Computed values

Compound  Symmetry  Method  Elastic modulus c11 [GPa]  Elastic modulus c12 [GPa]  Elastic modulus c13 [GPa]  Elastic modulus c22 [GPa]  Elastic modulus c23 [GPa]  Elastic modulus c33 [GPa]
orthorhombic MgMnSnO4  Imma  r2SCAN+U  203  78.1  111  281  116  205